Calculated properties

[PBEsol] Pb6SiSe8 (F-43m): electron effective mass = 0.37 electron masses